Calculated properties

[DFT-r2SCAN] (221) Ga4ON3 surface (#215): specific surface energy = 0.73 J/m2
[r2SCAN+U] NiAs2O4 (#135): electron effective mass in the ab plane = 1.2 mₑ, electron effective mass along c = 1.1 mₑ
[DFT-r2SCAN] intermetallic LaScPd2Zn2 (#164): unscreened intraband plasma energy = 4.36 eV, smallest eigenvalue of the unscreened plasma frequency tensor = 3.50 eV, lowest volume plasmon energy E_p = 11.66 eV, plasmonic figure of merit −ε′/ε″ at 633 nm = 0.64, solar-weighted absorptance of an optically thick sample = 36 %, daylight transmission at 10 nm thickness = 41 %
[rSCAN] LiF2H (#166), (11-20) plane strained biaxially by +4.5%, remaining dimensions unchanged: theoretical E_g = 8.65 eV
[DFT-r2SCAN] intermetallic RhAuAl2 (#38): Rh 4d partial density of states at the Fermi level per eV per Rh atom = 0.51, Au 5d partial density of states at the Fermi level per eV per Au atom = 0.092, Al 3p partial density of states at the Fermi level per eV per Al atom = 0.25
[MACE-MPA-0 (machine-learned potential)] intermetallic V2NiCu (#123): lowest optical-branch frequency at the BZ center (negative for an imaginary mode) = 116.5 1/cm
[r2SCAN shifted to the HSE06 gap+SOC] CaBi2O4 (Imma): theoretical absorption edge offset above E_g = 0.28 eV, direct optical absorption onset E_onset at 10 μm⁻¹ = 2.55 eV, coefficient of direct absorption for 589 nm light = 0.00 per μm, ideal solar cell efficiency η (thickness L = 0.5 μm, direct absorption) = 15.0 %
[DFT-r2SCAN] intermetallic Sr3Mg2Zn4 (#12): stiffness matrix element C46 = -3.0 GPa
[r2SCAN+U] NiGeF6 (#148): n(Ni 3d) per atom summed over filled states = 8.1, VBM-referenced center of mass of the occupied Ni 3d partial DOS = -1.35 eV, n(Ge 4s) per atom summed over filled states = 0.5, VBM-referenced center of mass of the occupied Ge 4s partial DOS = -7.88 eV, n(Ge 4p) per atom summed over filled states = 0.7, VBM-referenced center of mass of the occupied Ge 4p partial DOS = -4.96 eV
[PBEsol+SOC] intermetallic HfRh3Zn2 (#164): ρ(300 K) = 11.0 μΩ-cm
[r2SCAN+rVV10] film of cubic RbF (100) on cubic ZnSe (100): work of separation per unit area = 0.566 J/m2, minimum interfacial distance = 2.03 Å, interfacial dipole energy = -2.64 eV
[a dielectric-dependent hybrid+SOC] junction between BaTiO3 and Sr0.5Pb0.5Zr0.25Sn0.75O3 grown on BaTiO3(001) (remark: this method failed a lab check: barrier for electrons): conduction band lineup (Sr0.5Pb0.5Zr0.25Sn0.75O3 measured from BaTiO3) = 1.414 eV
[SCAN] PrLuSe3 (Cmcm) (remark: 4f levels left out): theoretical direct band gap = 1.18 eV
[r2SCAN+rVV10] niobium nickel arsenide NbNiAs (#62): net magnetic moment μ = 0.00 Bohr magnetons per atom
[DFT-HSE06] Ba3B2N4 (P212121): theoretical E_g = 3.57 eV
[DFT-PBEsol] In3GaNSb3 (Pm): lowest optical-branch frequency at the BZ center (negative for an imaginary mode) = 19.10 1/cm
[r2SCAN+SOC] NiRh2Pt9 (P4/mmm): spin magnetization = 0.44 T
[DFT-r2SCAN] Al3Li4Ge3O12I (#218): largest component of the Pockels tensor = 0.83 pm/V, maximum electro-optic figure of merit n³r = 3.61 pm/V, maximum electro-optic figure of merit n³r/ε (ε along the field) = 0.67 pm/V, refr. index = 1.632
[HSE06+SOC] NaIO2F2 (Cmcm), holes: maximum power factor divided by relaxation time at room temperature = 47 ×10¹⁰ W/(m K² s), maximum power factor divided by relaxation time at 600 K = 66 ×10¹⁰ W/(m K² s), maximum power factor divided by relaxation time at 900 K = 72 ×10¹⁰ W/(m K² s)
[DFT-r2SCAN] intermetallic Rb5Au4 (#14): average net Bader charge per Rb atom = 0.73 e, average net Bader charge per Au atom = -0.92 e
[r2SCAN+U] lithium gadolinium iron oxide LiGd2FeO6 (#148): E_hull = 28 meV atom⁻¹, crystallographic density D_x = 7.43 g/cc
[DFT-r2SCAN] scandium palladium selenide Sc7Pd2Se2 (#44): real part of the dielectric constant at a wavelength of 633 nm = -1.6, imaginary dielectric function ε_2(633 nm) = 12
[r2SCAN+rVV10] C6H20N3O8P (#4): E_hull = 103 meV atom⁻¹, E_coh per atom = 4.26 eV/atom, crystallographic density D_x = 1.57 g/cc
[DFT-r2SCAN] potassium magnesium iridium oxide K3MgIr2O9 (#194), Mössbauer signal from 193Ir nuclei: iridium isomer shift referenced to metallic iridium = 1.15 mm/s